Calculated properties

| compound | space group | case | functional | result |
|---|---|---|---|---|
| Fe3Cu4 | R3 | +1.5% biaxial strain in the (10-10) plane | HSE12 | calculated band-gap energy 0.00 eV |
| Rb5CdF8 | I-4 | - | HSE06 hybrid DFT | highest F on-site moment magnitude within atom-centered spheres 0.25 μ_B |
| tetragonal MgHfCoRh | P4mm | - | r2SCAN meta-GGA | 11 component of the elastic stiffness tensor in Voigt notation 224 GPa; 12 component of the elastic stiffness tensor in Voigt notation 108 GPa; 13 component of the elastic stiffness tensor in Voigt notation 64.2 GPa; 33 component of the elastic stiffness tensor in Voigt notation 206 GPa; 44 component of the elastic stiffness tensor in Voigt notation 63.9 GPa; 66 component of the elastic stiffness tensor in Voigt notation 90.3 GPa |
| trigonal CaMn<sub>2</sub>As<sub>2</sub> | P-3m1 | - | HSE06 hybrid DFT | ε<sub>∞</sub> 8.88; refractive index 2.98; birefringence 0.030; reflectivity below the band gap 0.248; electronic dipole polarizability 18.6 Å³ per formula unit |
| huntite-type terbium aluminum borate | - | - | r2SCAN meta-GGA | 298 K rms displacement ⟨u_c²⟩^(1/2) of oxygen atoms 0.080 Å; O RMS displacement ⊥ c at 298 K 0.068 Å |
| monoclinic Co<sub>2</sub>Fe<sub>3</sub> | C2/m | +1.2% (001) biaxial strain | r2SCAN meta-GGA | maximum first-shell Fe–neighbour separation r<sub>max</sub> 2.506 Å; strain perpendicular to the (001) plane -0.635 % |
| Mn2Pt3Cu3 | Pmmm | - | r2SCAN meta-GGA | density of states at the Fermi level with spin-orbit coupling 0.27 per eV per atom; cohesive energy including spin-orbit coupling 4.59 eV/atom |
| tetragonal Zn<sub>5</sub>SeTe<sub>4</sub> | I-4m2 | - | SevenNet-l3i5 (machine-learned potential) | Voigt–Reuss–Hill shear modulus 20.07 GPa; E<sub>Hill</sub> 52.83 GPa; C<sub>11</sub> 80.47 GPa; C<sub>12</sub> 23.46 GPa; C<sub>13</sub> 40.22 GPa; C<sub>33</sub> 61.59 GPa |
| hexagonal Y<sub>3</sub>GaN<sub>2</sub> | P6<sub>3</sub>/mmc | - | r2SCAN meta-GGA | N_4d(E<sub>F</sub>) of Y in states/(eV·Y atom) 0.46; N_4s(E<sub>F</sub>) of Ga in states/(eV·Ga atom) 0.032; N_4p(E<sub>F</sub>) of Ga in states/(eV·Ga atom) 0.43; N_2p(E<sub>F</sub>) of N in states/(eV·N atom) 0.031 |
| hexagonal MgIr<sub>6</sub>Si<sub>4</sub> | P-6m2 | - | r2SCAN meta-GGA | Bader partial charge averaged over Mg sites 1.68 e; Bader partial charge averaged over Ir sites -1.18 e; Bader partial charge averaged over Si sites 1.34 e |
| Co2NiGa | P4/mmm | spins parallel | DFT-LDA | total magnetic moment per atom 0.68 μ_B/atom |
| V2MoO6 | P-31m | +3.6% biaxial strain in the (0001) plane | r2SCAN meta-GGA | total magnetic moment per atom 0.44 μ_B/atom |
| monoclinic CdZnO<sub>2</sub> | Cm | - | r2SCAN meta-GGA | energy offset between the first and second valence bands 0.30 eV |
| cubic BAs(110)/cubic ZnGa<sub>2</sub>O<sub>4</sub>(110) | - | - | r2SCAN+rVV10 | work of separation per unit area 1.88 J/m^2; shortest distance across the interface 1.41 Å; interfacial dipole 0.17 eV |
| tetragonal Mn<sub>2</sub>CoAl | P4mm | - | r2SCAN meta-GGA | Mn 3d electron count per atom (filled states) 5.7; Mn 3d-band center vs. E<sub>F</sub> (occupied states) -2.84 eV; Co 3d electron count per atom (filled states) 7.9; Co 3d-band center vs. E<sub>F</sub> (occupied states) -2.11 eV; Al 3p electron count per atom (filled states) 2.6; Al 3p-band center vs. E<sub>F</sub> (occupied states) -3.78 eV |
| tetragonal Sc<sub>2</sub>CoPt<sub>3</sub>Si<sub>4</sub> | P-4m2 | - | r2SCAN meta-GGA | bulk modulus K 161 GPa |
| triclinic tin(IV) pyrophosphate | P-1 | (001) face, top layer O, then PO | r2SCAN meta-GGA | O surface-atom displacement along the outward normal, referenced to the slab center -0.62 Å |
| hexagonal Zr<sub>6</sub>PtSn<sub>2</sub> | P-62m | - | r2SCAN meta-GGA | volume-specific absorption cross-section σ<sub>abs</sub>/V of a small sphere in H₂O (400–700 nm) 16 μm²/μm³; volume-specific absorption cross-section σ<sub>abs</sub>/V of a small sphere in H₂O (700–1350 nm) 4.8 μm²/μm³ |
| monoclinic Y<sub>2</sub>CoPtO<sub>6</sub> | P2<sub>1</sub>/c | - | r2SCAN+U | G-modulus 63.1 GPa; elastic modulus 170 GPa; Poisson's ratio 0.35; density 7.58 g/cm³; hydrostatic bulk modulus 182 GPa; universal anisotropy factor A<sub>U</sub> 0.39 |
| triclinic Zn<sub>2</sub>GaF<sub>8</sub> | P-1 | - | r2SCAN+rVV10 | Bader partial charge averaged over Zn sites 1.65 e; Bader partial charge averaged over Ga sites 2.21 e; Bader partial charge averaged over F sites -0.69 e |
| C16H10Cl4O6Zn | P-1 | - | r2SCAN+rVV10 | hole mass along the a-axis 4.0 m0 |
| orthorhombic Zr<sub>3</sub>Cu<sub>4</sub>Ga<sub>4</sub> | Immm | - | r2SCAN meta-GGA | EFG tensor eigenvalue V<sub>zz</sub> for Cu -1.81 ×10²¹ V/m²; Cu quadrupolar asymmetry parameter η<sub>Q</sub> 0.09; absolute value of eQV_zz/h at the copper nucleus 9.62 MHz; highest ν<sub>NQR</sub>(Cu) 4.82 MHz |
| Co5Ni4 | I4/mmm | - | r2SCAN meta-GGA | EFG tensor eigenvalue V<sub>zz</sub> for Ni -0.35 ×10²¹ V/m²; Ni quadrupolar asymmetry parameter η<sub>Q</sub> 0.98; absolute value of eQV_zz/h at the nickel nucleus 1.36 MHz; highest ν<sub>NQR</sub>(Ni) 0.781 MHz |
| tetragonal NiPdSb | P4/nmm | - | r2SCAN meta-GGA | bare conduction-electron plasma energy E<sub>p</sub> 5.62 eV; minimum Drude plasma frequency over polarization directions 4.06 eV; energy of the lowest plasmon mode 15.36 eV; plasmonic quality factor −ε<sub>1</sub>/ε<sub>2</sub> at 633 nm 0.51; solar-weighted absorptance of an optically thick sample 37 %; luminous transmittance of a 10 nm thick film 40 % |